Within r2SCAN+D3(BJ), Zr$_{2}$Sn$_{3}$S$_{7}$Se$_{3}$ (space group Cm, no. 8) is found to have a hole effective mass (harmonic mean over directions) of 0.720 m_e.
Within TASK, C$_{12}$O$_{12}$Ru$_{4}$S$_{4}$ (space group I$\bar{4}$3m, no. 217) (under an applied pressure of 3 GPa) (remark: doubtful) is found to have a hole effective mass (harmonic mean over directions) of 4.546 m_e.
Within HLE16, nitrogen (space group C2/m, no. 12) (under an applied pressure of 0.5 GPa) (remark: doubtful) is found to have a hole effective mass (harmonic mean over directions) of 6.858 m_e.
Within r²SCAN, Ba$_{3}$Hf$_{2}$SnO$_{9}$ (space group P$\bar{3}$m1, no. 164) (remark: doubtful) is found to have a hole effective mass (harmonic mean over directions) of 1.227 m_e.
Within r2SCAN+rVV10, ordered Cd$_{0.75}$Zn$_{0.25}$S$_{0.5}$Te$_{0.5}$ (space group R3m, no. 160) is found to have a hole effective mass (harmonic mean over directions) of 0.285 m_e.
Cs2AuCuTe2 (space group C2/m) was studied in r²SCAN (remark: doubtful), where its hole effective mass (harmonic mean over directions) equals 0.450 m_e.
Within PBEsol, BaHfSn2O6 (space group P4mm) (remark: doubtful) is found to have a hole effective mass (harmonic mean over directions) of 1.779 m_e.
ScInS$_{2}$ (space group P6$_{3}$/mmc, no. 194) was studied in MGGAC, where its hole effective mass (harmonic mean over directions) equals 0.330 m_e.
Rb3ReO4 (space group Imm2) (on the lattice of Cs3ReO4) was studied in HSE06 (remark: doubtful), where its hole effective mass (harmonic mean over directions) equals 3.923 m_e.
Within LDA, KIrTe$_{2}$ (space group R$\bar{3}$m, no. 166) (remark: doubtful) is found to have a hole effective mass (harmonic mean over directions) of 1.200 m_e.
Ag$_{6}$AsPS$_{6}$ (space group R3, no. 146) (under an applied pressure of 1.5 GPa) was studied in r2SCAN+D3(BJ), where its hole effective mass (harmonic mean over directions) equals 0.472 m_e.
PbH3BrClF (space group Pnma) was studied in rVV10, where its hole effective mass (harmonic mean over directions) equals 2.575 m_e, its Hill shear modulus equals 3.46 GPa, its Hill-averaged Young's modulus equals 9.00 GPa and its Hill-averaged Poisson ratio equals 0.302.
Within r²SCAN, CaSrSi (space group F$\bar{4}$3m, no. 216) is found to have a hole effective mass (harmonic mean over directions) of 0.640 m_e.
Within r2SCAN+rVV10, SrSnF$_{6}$ (space group R$\bar{3}$m, no. 166) (remark: doubtful) is found to have a hole effective mass (harmonic mean over directions) of 2.661 m_e.
MgY2SiO6 (space group R-3) was studied in PBEsol (remark: doubtful), where its hole effective mass (harmonic mean over directions) equals 1.957 m_e.
ordered Ga$_{0.5}$Sc$_{0.5}$N (space group P$\bar{3}$m1, no. 164) was studied in HSE06 (remark: doubtful), where its hole effective mass (harmonic mean over directions) equals 0.848 m_e.